{"compound": "orthorhombic Cs2Li2O4Rh", "space_group": "Immm, orthorhombic", "method": "DFT-PBEsol", "unit cell volume (18 atoms) [Å³]": 281.7}
{"compound": "ScBiAlInO6", "space_group": "R3", "method": "DFT-PBE", "conventional cell volume (hexagonal axes) [Å³]": 412.2, "number of atoms in the cell": 30}
{"compound": "monoclinic AlGaO3", "space_group": "C2/m, monoclinic", "method": "WC", "cell volume [Å³]": 204.0, "number of formula units Z": 4}
{"compound": "triclinic AsGaO3", "space_group": "P-1, triclinic", "method": "r²SCAN+rVV10", "cell volume (10 atoms) [Å³]": 150.5}
{"compound": "LuIrCoIn", "space_group": "F-43m", "method": "DFT (r2SCAN)", "cell volume V [Å³]": 267.3, "number of atoms in the cell": 16}
{"compound": "orthorhombic Co5Sc", "space_group": "Cmmm, orthorhombic", "method": "DFT (r2SCAN)", "unit cell volume (12 atoms) [Å³]": 155.6}
{"compound": "hexagonal CO2", "space_group": "P6222, hexagonal", "method": "DFT-PBEsol", "unit cell volume [Å³]": 72.51, "number of atoms in the cell": 9}
{"compound": "tetragonal CuGaTe2", "space_group": "I41/amd, tetragonal", "method": "DFT-PBE", "volume of the conventional unit cell [Å³]": 379.9, "number of formula units Z": 4}